* TiSn3Se8 (P2/m): r2SCAN+D3(BJ) unit cell volume 304.9 Å³, number of formula units Z 1, volume per atom 25.41 Å³
* Lu6TeS12 (R-3): PBEsol unit cell volume (hexagonal axes, Z = 3) 1255 Å³, volume per atom 22.01 Å³
* TaFePd$_6$ (#123): r2SCAN unit cell volume 118.7 Å³, number of atoms in the cell 8
* Y$_2$Sc$_5$InN$_8$ (#65): PBEsol unit cell volume 389.8 Å³, number of formula units Z 2, volume per atom 12.18 Å³
* Sc$_6$SiSe$_3$S$_2$ (#12): PBEsol unit cell volume 451.9 Å³, number of formula units Z 2, volume per atom 18.83 Å³
* cubic perovskite PbTiO$_3$: RPBE unit cell volume (5 atoms) 64.08 Å³, volume per atom 12.82 Å³
* V$_3$NiO$_8$ (#8): MACE-MPA-0 (machine-learned potential) unit cell volume (24 atoms) 288.7 Å³
* K2MnGeF6 (R-3): r2SCAN unit cell volume (hexagonal axes) 464.0 Å³, number of formula units Z 3, volume per atom 15.47 Å³
* Ge4SSeTe2 (Pm, monoclinic): rev-vdW-DF2 unit cell volume 201.7 Å³, number of formula units Z 1
* Au$_2$Ag$_2$In (#15): HSE06 unit cell volume 366.6 Å³, number of atoms in the cell 20
* MoSeTe (#187): LDA unit cell volume 128.7 Å³, number of formula units Z 2
* CuRh5Sc2B2 (P4/mmm, tetragonal): r2SCAN unit cell volume 135.0 Å³, number of formula units Z 1
* CsB$_3$O$_5$ (#19): vdW-DF2 unit cell volume 514.1 Å³, number of formula units Z 4
* ordered Mg$_{0.25}$Zn$_{0.75}$O (#38): PBE unit cell volume 205.5 Å³, number of atoms in the cell 16
* Al$_2$NP (#160): MACE-MPA-0+D3(BJ) (machine-learned potential) unit cell volume (hexagonal axes) 355.9 Å³, number of atoms in the cell 24
* BaAg$_2$O$_2$ (#141): PET-OMat-S (machine-learned potential) unit cell volume (20 atoms) 386.5 Å³
* β-Ga$_2$O$_3$ (#12): PET-OMat-S (machine-learned potential) unit cell volume (20 atoms) 220.0 Å³, volume per atom 11.00 Å³
* SrBi$_2$O$_6$ (#162): BLYP unit cell volume 155.3 Å³, number of formula units Z 1, volume per atom 17.26 Å³
* Ba$_2$NiTcO$_6$ (#225): r2SCAN unit cell volume (Z = 4) 515.6 Å³
* Mg4MnSe5 (I-4): r2SCAN+rVV10 unit cell volume 516.6 Å³, number of formula units Z 2
* CsAuZnTe$_2$ (#67): r2SCAN unit cell volume 702.6 Å³, number of atoms in the cell 20, volume per atom 35.13 Å³
* half-Heusler HfPdSn (#216): r2SCAN unit cell volume (Z = 4) 252.2 Å³, volume per atom 21.02 Å³
* LaYTl$_2$S$_4$ (#10): MACE-MPA-0 (machine-learned potential) unit cell volume 226.3 Å³, number of formula units Z 1
* molybdomenite (PbSeO$_3$): rVV10 unit cell volume 163.2 Å³, number of formula units Z 2